r²SCAN run on Ca2CuTaO6 [No. 11] finished: unit cell volume (Z = 2) = 237.6 Å³
HSE06 run on CoPtNi [No. 44] finished: unit cell volume (6 atoms) = 79.45 Å³
PET-MAD-S 1.6 (machine-learned potential) run on HgZn5Se2Te4 [No. 156] finished: unit cell volume (12 atoms) = 331.6 Å³
LDA run on LaPd2As2 [No. 139] finished: unit cell volume = 185.6 Å³, number of formula units Z = 2
r²SCAN run on Ti4RhIr [No. 123] finished: unit cell volume (6 atoms) = 91.32 Å³
r²SCAN run on Sn3Si2C [No. 8] finished: unit cell volume = 271.7 Å³, number of atoms in the cell = 12
LAK run on cubic BaZrO3 [Pm-3m] finished: unit cell volume = 76.20 Å³, number of formula units Z = 1
r²SCAN run on antiperovskite CoNi3N finished: unit cell volume = 51.10 Å³, number of formula units Z = 1, volume per atom = 10.22 Å³
r2SCAN+rVV10 run on HgCdGeTe4 [No. 82] finished: unit cell volume (14 atoms) = 457.2 Å³
PET-OMat-S (machine-learned potential) run on Hf2Zr2NbN5 [No. 166] finished: unit cell volume (hexagonal axes) = 352.0 Å³, number of atoms in the cell = 30
MACE-MPA-0 (machine-learned potential) run on W2Ti [No. 63] finished: unit cell volume = 193.5 Å³, number of atoms in the cell = 12
r²SCAN run on perovskite-type CeRh3B finished: unit cell volume = 74.50 Å³, number of formula units Z = 1